Calculated properties

Crystal, Symmetry, Method, Result
SbSI, Pnma, PBE+D3(BJ), cell volume V (Z = 4) 345.6 Å³
zinc blende MgSe, -, DFT-LDA, conventional cell volume (Z = 4) 202.5 Å³; volume per atom 25.31 Å³
Al6P5As, Cm, PET-OMAD-S (machine-learned potential), unit cell volume 500.2 Å³; number of formula units Z 2
Sn2CuCa8, C2/m, r2SCAN meta-GGA, unit cell volume 698.1 Å³; number of atoms in the cell 22
RuFeLaBaO6, P-42c, SevenNet-0 (machine-learned potential), unit cell volume (20 atoms) 259.6 Å³
V3BC2, Cmcm, GGA-PBE, cell volume V (24 atoms) 218.6 Å³
Mo3WTa4, Pmmm, MACE-MPA-0 (machine-learned potential), unit cell volume 135.5 Å³; number of formula units Z 1
WP, P-6m2, GGA-PBE, volume of the unit cell (Z = 1) 29.48 Å³